Q: What does r2SCAN meta-GGA give for Ba3Pt2ZrO9 (P63/mmc)?
A: The Ba phonon band center is 93 cm-1, the Pt phonon band center is 202 cm-1, the Zr phonon band center is 241 cm-1 and the O phonon band center is 410 cm-1.

Task: estimate the r2SCAN meta-GGA result for La5Ir2Ge (I4/mcm, #140).
Answer: La–Ir nearest-neighbor distance 2.95 Å and La–Ge nearest-neighbor distance 3.38 Å